Computed values

r2SCAN meta-GGA run on ZnMnCr₄S₈ [F4̄3m] finished: phonon mean-free-path at a normalised accumulated thermal conductivity of 0.5 at room temperature (Peierls–Boltzmann equation, r²SCAN) = 177.2 nm, r2SCAN BTE 4ph share of heat-carrying phonon scattering at room temperature = 5.0 %
r2SCAN meta-GGA run on SmGd₃Al₄O₁₂ [Pm] finished: phonon mean-free-path at a normalised accumulated thermal conductivity of 0.5 at room temperature (Peierls–Boltzmann equation, r²SCAN) = 97.6 nm, r2SCAN BTE 4ph share of heat-carrying phonon scattering at room temperature = 4.3 %
r2SCAN meta-GGA run on Tb2CTe [P63/mmc] finished: phonon mean-free-path at a normalised accumulated thermal conductivity of 0.5 at room temperature (Peierls–Boltzmann equation, r²SCAN) = 14.7 nm, r2SCAN BTE 4ph share of heat-carrying phonon scattering at room temperature = 12.5 %
r2SCAN+rVV10 run on chalcopyrite cadmium tin arsenide [I4̄2d] finished: phonon mean-free-path at a normalised accumulated thermal conductivity of 0.5 at room temperature (Peierls–Boltzmann equation, r²SCAN) = 223.2 nm, r2SCAN BTE 4ph share of heat-carrying phonon scattering at room temperature = 22.5 %